crystal & symmetry & theory & SCPH stabilisation temperature with a machine-learned force field corrected to the r2SCAN level [K] & lowest cell-doubling ω_static (SCPH, 300 K, r2SCAN-corrected MLP) [cm⁻¹] & static frequency of the lowest-lying zone-centre optic mode at 300 K by SCPH with an interatomic potential corrected to the r2SCAN level [cm⁻¹] & lowest static mode wavenumber in the superlattice at 300 K from SCPH using an r2SCAN-corrected machine-learned force field [cm⁻¹] & S_vib (300 K, SCPH, r2SCAN-corrected MLIP) [J/(mol K)] & SCPH phonon free energy at 300 K using a machine-learned potential corrected to r2SCAN [meV/atom] & measured \\
\hline
Ag2SeO4 & Fddd & self-consistent phonons (a learned potential corrected by r²SCAN, on DFT's structure as the potential relaxed it when warm) & 0.0 & 20 & 35 & 20 & 206.5 & 5.1 & standard entropy 202 J/(mol K) (298.15 K) \\